Simulation summary

We ran r2SCAN on Sr2Pd3AgAs4 (space group P-4m2) and found that its unscreened Drude plasma energy is 4.02 eV, its smallest principal Drude plasma energy ħω_p is 3.11 eV, its ħω of the lowest plasmon is 13.56 eV, its Q_LSP (−ε′/ε″) at 633 nm is 0.88, its total solar absorptance of an opaque surface is 40 % and its T_vis of a 10 nm film is 55 %. We ran r2SCAN on tetragonal intermetallic ScZr₂Sn (space group P4/mmm) and found that its unscreened Drude plasma energy is 3.41 eV, its smallest principal Drude plasma energy ħω_p is 3.31 eV, its ħω of the lowest plasmon is 15.50 eV, its Q_LSP (−ε′/ε″) at 633 nm is 0.25, its total solar absorptance of an opaque surface is 39 % and its T_vis of a 10 nm film is 30 %. We ran r2SCAN on tetragonal intermetallic LaTaIr₂Al (space group I4̄m2) and found that its unscreened Drude plasma energy is 3.44 eV, its smallest principal Drude plasma energy ħω_p is 2.57 eV, its ħω of the lowest plasmon is 15.11 eV, its total solar absorptance of an opaque surface is 45 %, its T_vis of a 10 nm film is 30 % and its spectral extent of optical hyperbolicity is 0.00 eV. We ran r2SCAN on tetragonal intermetallic Ti₃In₂Al (space group P4/mmm) and found that its unscreened Drude plasma energy is 3.30 eV, its smallest principal Drude plasma energy ħω_p is 1.41 eV, its ħω of the lowest plasmon is 14.49 eV, its total solar absorptance of an opaque surface is 46 %, its T_vis of a 10 nm film is 27 % and its spectral extent of optical hyperbolicity is 0.00 eV. When tetragonal yttrium scandium zinc oxide (Y₂ScZnO) (space group P4/mmm) is calculated with r2SCAN, the unscreened Drude plasma energy is 3.10 eV, the smallest principal Drude plasma energy ħω_p is 2.96 eV, the ħω of the lowest plasmon is 4.78 eV, the width of the transparency window above the plasmon is 0.00 eV, the total solar absorptance of an opaque surface is 48 % and the T_vis of a 10 nm film is 23 %. We ran r2SCAN on hexagonal BiC₂GaY₄ (space group P6̄m2) and found that its unscreened Drude plasma energy is 4.09 eV, its smallest principal Drude plasma energy ħω_p is 0.31 eV, its ħω of the lowest plasmon is 5.36 eV, its total solar absorptance of an opaque surface is 50 %, its T_vis of a 10 nm film is 37 % and its spectral extent of optical hyperbolicity is 0.51 eV. We ran r2SCAN on cubic intermetallic V₃Ru (space group Fm3̄m) and found that its unscreened Drude plasma energy is 5.90 eV, its ħω of the lowest plasmon is 10.65 eV, its Q_LSP (−ε′/ε″) at 633 nm is 0.11, its total solar absorptance of an opaque surface is 33 %, its T_vis of a 10 nm film is 13 % and its mean ε2 over 800–2500 nm (interband only, no Drude term) is 60. When orthorhombic intermetallic YPtCu (space group Cmcm) is calculated with r2SCAN, the unscreened Drude plasma energy is 3.93 eV, the smallest principal Drude plasma energy ħω_p is 3.12 eV, the ħω of the lowest plasmon is 12.32 eV, the Q_LSP (−ε′/ε″) at 633 nm is 0.23, the total solar absorptance of an opaque surface is 40 % and the T_vis of a 10 nm film is 33 %. We ran r2SCAN on half-Heusler MnIrSb (space group F-43m) and found that its unscreened Drude plasma energy is 4.90 eV, its ħω of the lowest plasmon is 15.63 eV, its total solar absorptance of an opaque surface is 51 %, its T_vis of a 10 nm film is 34 % and its mean ε2 over 800–2500 nm (interband only, no Drude term) is 14. We ran r2SCAN+rVV10 on orthorhombic intermetallic In₂SnBi (space group Pmmn) and found that its unscreened Drude plasma energy is 7.20 eV, its smallest principal Drude plasma energy ħω_p is 6.07 eV, its ħω of the lowest plasmon is 12.77 eV, its Q_LSP (−ε′/ε″) at 633 nm is 1.1, its total solar absorptance of an opaque surface is 19 % and its T_vis of a 10 nm film is 12 %. We ran r2SCAN on tetragonal intermetallic FePd₅Cu₄ (space group P4/mmm) and found that its unscreened Drude plasma energy is 4.93 eV, its Q_LSP (−ε′/ε″) at 633 nm is 0.54, its total solar absorptance of an opaque surface is 35 %, its T_vis of a 10 nm film is 24 %, its spectral extent of optical hyperbolicity is 0.00 eV and its mean ε2 over 800–2500 nm (interband only, no Drude term) is 40. We ran r2SCAN on Ba2Mg4In3Ga (space group P-4m2) and found that its unscreened Drude plasma energy is 4.50 eV, its smallest principal Drude plasma energy ħω_p is 3.90 eV, its ħω of the lowest plasmon is 10.27 eV, its Q_LSP (−ε′/ε″) at 633 nm is 0.14, its total solar absorptance of an opaque surface is 39 % and its T_vis of a 10 nm film is 32 %.